## FePdCu (P2$_{1}$/m)
r2SCAN results
main component V$_{zz}$ of the EFG tensor at Fe: 3.42 ×10²¹ V/m²
asymmetry parameter η of the Fe EFG tensor: 0.37
main component V$_{zz}$ of the EFG tensor at Pd: 1.19 ×10²¹ V/m²
asymmetry parameter η of the Pd EFG tensor: 0.26
abs(C$_{Q}$) for Pd: 18.9 MHz
frequency of the uppermost Pd NQR line: 5.60 MHz

## AlSb (P4$_{2}$/mnm)
r2SCAN results
r2SCAN gap without SOC: 1.10 eV
measured: AlSb (cubic, F-43m): band gap = 1.62 eV (298 K)

## Sc$_{2}$FeVO$_{6}$ (R3)
r2SCAN results
magnetization M: 0.62 μ_B/atom

## ScZr$_{2}$GaC (P4/mmm)
r2SCAN results
mean atomic volume: 18.0 Å^3/atom